r²SCAN+U run on CuMgCoF6 in C2/c, No. 15 finished: vibrational free energy (50 K) = 53 meV/atom, vibrational free energy (100 K) = 51 meV/atom, vibrational free energy (200 K) = 41 meV/atom, vibrational free energy (298 K) = 23 meV/atom, vibrational free energy (600 K) = -74 meV/atom, vibrational free energy (1000 K) = -259 meV/atom
hybrid DFT (HSE06) run on SrCa2P2 in P-3m1, No. 164, P_i center (remark: further charges may be stable) finished: transition level above valence band (+3/+2) = 0.21 eV, transition level below conduction band (+3/+2) = 2.11 eV, transition level above valence band (+2/+1) = 0.28 eV, transition level below conduction band (+2/+1) = 2.04 eV, transition level above valence band (+1/-1) = 1.22 eV, transition level below conduction band (+1/-1) = 1.10 eV
r²SCAN+rVV10 and r²SCAN run on ordered Mg0.75Hg0.25Se in Pmn2_1, No. 31 finished: elastic constant (C11) = 72.8 GPa, elastic constant (C12) = 43.1 GPa, elastic constant (C13) = 36.7 GPa, elastic constant (C22) = 72.4 GPa, elastic constant (C23) = 36.7 GPa, elastic constant (C33) = 81.7 GPa
hybrid DFT (HSE06) run on MAX-phase Zr2InN, +0.75% biaxial strain parallel to (0001) finished: lowest optical phonon at the zone centre (negative if imaginary) = 66.65 cm⁻¹
DFT (r2SCAN) run on MoCr2Ge in P4_2/mmc, No. 131 finished: largest spin moment within a sphere = 2.35 μB, best other order less best altermagnet = -255 meV per magnetic atom
r²SCAN+U run on MnAsO2 in P-1, No. 2 finished: computed band gap = 0.00 eV
DFT (PBEsol) run on Cs2AgRhCl6 in P-3m1, -2% biaxial strain in the (10-10) plane finished: lowest optical phonon at the zone centre (negative if imaginary) = 40.52 cm⁻¹, mean electronic relative permittivity = 3.560, long-wavelength refractive index (mean over directions) = 1.887
r²SCAN+rVV10 with HSE06 band edges run on HTeO3 in Pna21, N on O's site, site 4a at 0.23 0.0 0.68 finished: zero phonon line (electron capture at charge 0) = 2.89 eV, relaxation energy (electron capture at charge 0) = 1.14 eV, mean phonon energy (electron capture at charge 0) = 108 meV, classical barrier to nonradiative capture (electron capture at charge 0) = 0.68 eV, emission peak if radiative (electron capture at charge 0) = 1.76 eV, emission width at 300 K (electron capture at charge 0) = 0.84 eV
SOGGA run on Ga2TeS, Si substituting for Ga (next to 1 Ga, 1 S and 2 Te) in a sheet, 1 in 16 (remark: doubtful: it includes the strain energy of another functional's geometry) finished: substitution energy = 1.20 eV
HSE06 with spin–orbit coupling run on BaPt4As6 in C2/c, No. 15, n-type carriers finished: highest power factor over relaxation time (300 K) = 5.2 ×10¹⁰ W/(m K² s), highest power factor over relaxation time (600 K) = 14 ×10¹⁰ W/(m K² s), highest power factor over relaxation time (900 K) = 25 ×10¹⁰ W/(m K² s)
DFT (r2SCAN) run on Mn3CoSi4 in R3, interstitial Be finished: binding energy of one added Be atom = -1.20 eV, volume that one added Be atom takes up = 7.4 Å³, change of the cell's net moment with one Be atom added = -2.87 μB
DFT (r2SCAN) run on BaSi4O9 in P-6c2, No. 188 (remark: signs depend on the cell's orientation) finished: electrons' part of the Pockels coefficient (r22) = -0.17 pm/V
DFT (r2SCAN) run on SrSiF6 in R-3m finished: computed least direct gap = 8.69 eV
DFT (r2SCAN) run on Ti4Nb4Zn in I4/mmm, No. 139 finished: permittivity at 633 nm (ε1) = -6.8, permittivity at 633 nm (ε2) = 26
evGW0 run on Ga2Sn2S5 in Pna2_1, No. 33, r²SCAN-relaxed geometry finished: computed band gap = 2.75 eV [lab value: Ga2Sn2S5 (orthorhombic): band gap = 2.02 eV]
DFT (r2SCAN) run on BaScF5 in Immm, No. 71 finished: computed band gap = 7.22 eV
r²SCAN+rVV10 run on ordered Sn0.5Ge0.5S0.25Se0.75 in Pm, No. 6 finished: lowest optical phonon at the zone centre (negative if imaginary) = 36.34 cm⁻¹
DFT (r2SCAN) run on NbSBr in F-43m, No. 216 finished: field gradient Vzz (Nb) = 6.09 ×10²¹ V/m², field gradient's asymmetry (Nb) = 0.00, quadrupole coupling size (Nb) = 47.2 MHz, highest NQR line (Nb) = 7.86 MHz, field gradient Vzz (S) = -1.71 ×10²¹ V/m², field gradient's asymmetry (S) = 0.00
DFT (r2SCAN) run on Ni2AuSn2 in P3m1, at 9 GPa finished: lowest optical phonon at the zone centre (negative if imaginary) = 79.95 cm⁻¹
r²SCAN+rVV10 run on C7H5ClN4 in P-1, No. 2 finished: energy above hull = 396 meV/atom, cohesive energy = 4.96 eV/atom, density = 1.62 g/cm³
r²SCAN+U run on SrZnCr(PO4)2 in P-1, No. 2 finished: distance to the next valence band of its spin = 0.91 eV
DFT (r2SCAN) run on Lu2(SO4)3 in R-3c, No. 167 finished: vibrational free energy (50 K) = 91 meV/atom, vibrational free energy (100 K) = 89 meV/atom, vibrational free energy (200 K) = 77 meV/atom, vibrational free energy (298 K) = 58 meV/atom, vibrational free energy (600 K) = -29 meV/atom, vibrational free energy (1000 K) = -196 meV/atom
DFT (r2SCAN) run on La7Mg in Fm-3m, No. 225 finished: interband ε2 (3 eV) = 7.1, interband ε2 (5 eV) = 3.2
r²SCAN+rVV10 run on EuHg4P12Te in P-6, No. 174 finished: volume = 22.1 Å³ per atom